DFT results

Within DFT (PBEsol), MgHfF6 in R-3 is found to have a unit cell volume (hexagonal axes, 24 atoms) of 379.1 Å³.
Within r2SCAN meta-GGA, Sr2Au3Zn2 in Cmcm is found to have a volume of the unit cell (Z = 4) of 648.5 Å³.
Within DFT (PBEsol), Ag2BiSbSe4 in Imma is found to have a unit-cell volume (32 atoms) of 747.3 Å³.
Cr2GeC MAX phase was studied in r2SCAN+D3, where its conventional cell volume equals 92.56 Å³ and its number of formula units Z equals 2.
Within PET-OMAD-S (machine-learned potential), Ge3Si in P-4m2 is found to have a cell volume of 87.84 Å³ and a number of formula units Z of 1.
AgAu5Sn4Sb4 in P-1 was studied in SOGGA, where its conventional cell volume equals 327.5 Å³ and its number of atoms in the cell equals 14.
Within DFT (PBE), La2RuMnSi2 in P-4m2 is found to have a unit cell volume (6 atoms) of 127.4 Å³.
Within PET-MAD-S 1.6 (machine-learned potential), K2NaZnF6 in I4/m (remark: doubtful) is found to have a cell volume V (20 atoms) of 278.3 Å³.
AgCuPtSn in F-43m was studied in WC, where its cell volume V (Z = 4) equals 258.5 Å³.
Within PET-MAD-S 1.6 (machine-learned potential), AgIn in P3m1 is found to have a unit cell volume of 84.75 Å³ and a number of atoms in the cell of 4.
Within r2SCAN meta-GGA, FeNiF6 in R-3 is found to have a cell volume V (hexagonal axes) of 277.1 Å³, a number of formula units Z of 3 and a volume per atom of 11.55 Å³.
Mo6NiGa in Pm-3 was studied in BEEF-vdW, where its cell volume (Z = 1) equals 120.4 Å³ and its volume per atom equals 15.04 Å³.
Within PET-OMat-S (machine-learned potential), TaPt3 in Pmmn is found to have a cell volume V (8 atoms) of 127.0 Å³.
Cd2PbSTe2 in P3m1 was studied in PBEsol+D3(BJ), where its cell volume V (Z = 1) equals 196.5 Å³ and its volume per atom equals 32.75 Å³.
Within PBEsol+D3(BJ), CdCl2 in R-3m is found to have a volume of the conventional unit cell (hexagonal axes, Z = 3) of 211.2 Å³ and a volume per atom of 23.46 Å³.
TiTe in P-6m2 was studied in MACE-MPA-0 (machine-learned potential), where its cell volume V (2 atoms) equals 42.10 Å³.
Within SevenNet-l3i5+D3(BJ) (machine-learned potential), wolframite-type ScTaO4 in P2/c is found to have a unit-cell volume (12 atoms) of 141.3 Å³.
Within DFT (PBEsol), CuInTe2 in P4/mmm is found to have a conventional cell volume of 97.81 Å³ and a number of atoms in the cell of 4.
PbO in P63/mmc was studied in r2SCAN+SOC, where its cell volume V equals 69.49 Å³ and its number of formula units Z equals 2.
tetragonal SiS2 was studied in DFT (PBEsol), where its unit cell volume (Z = 4) equals 260.5 Å³.
Within MS2, Lu5In3 in P63/mcm is found to have a cell volume (Z = 2) of 415.4 Å³ and a volume per atom of 25.96 Å³.
AgPbSBr in P4/nmm was studied in r2SCAN+rVV10, where its volume of the conventional unit cell equals 278.1 Å³ and its number of formula units Z equals 2.
cubic RbCdF3 was studied in PET-OMat-S (machine-learned potential), where its unit cell volume (5 atoms) equals 91.26 Å³ and its volume per atom equals 18.25 Å³.
RbKSc2Sb2O in I4mm was studied in DFT (PBEsol), where its volume of the conventional unit cell equals 368.7 Å³ and its number of atoms in the cell equals 14.
Within r2SCAN+D3(BJ), P8O9 in R-3m is found to have a unit cell volume (hexagonal axes, Z = 3) of 642.4 Å³.
Within r2SCAN meta-GGA, Ag2Se in I4/m is found to have a unit cell volume (24 atoms) of 671.0 Å³.
Co3(PO4)2(OH)2 in P-1 was studied in r2SCAN+U, where its unit cell volume (Z = 1) equals 169.8 Å³ and its volume per atom equals 9.990 Å³.
Sc2BiAlO6 in R3 was studied in DFT (PBEsol), where its cell volume (hexagonal axes) equals 355.3 Å³ and its number of atoms in the cell equals 30.
Within DFT-LDA, LiTaF6 in Fm-3m is found to have a unit cell volume of 448.7 Å³ and a number of formula units Z of 4.
tetragonal GeP was studied in HISS, where its unit cell volume equals 69.68 Å³ and its number of atoms in the cell equals 4.
Within MACE-MPA-0 (machine-learned potential), PbCaFeBiO6 in F-43m is found to have a unit cell volume (40 atoms) of 550.8 Å³.
Within AM05, Na2O in Fm-3m is found to have a cell volume of 172.2 Å³ and a number of atoms in the cell of 12.